DFT results

We ran r2SCAN+rVV10 on Ba2BiAlS5 in Pnma and found that its ⟨V_Bader⟩(Ba) is 26.7 Å^3, its ⟨V_Bader⟩(Bi) is 23.7 Å^3, its ⟨V_Bader⟩(Al) is 4.9 Å^3 and its ⟨V_Bader⟩(S) is 31.8 Å^3.

When monoclinic PtGe4S2Te3 in Cm, no. 8 is calculated with DFT (PBEsol), the cell volume per atom is 21.8 Å³ per atom.

When L21 InAg2Gd is calculated with DFT (r2SCAN), the density of states within about 0.2 eV of the Fermi energy is 0.335 states/eV per atom, the mean carrier speed at the Fermi energy is 7.418 10⁵ m/s, the DOS spin polarization near E_F is -18.96 % and the highest spin moment of any atom is 7.142 μB.

We ran DFT (r2SCAN) on orthorhombic InAu2Ca6 in Immm, no. 71 and found that its total spin magnetic moment with spin-orbit coupling is 0.04 μB per formula unit.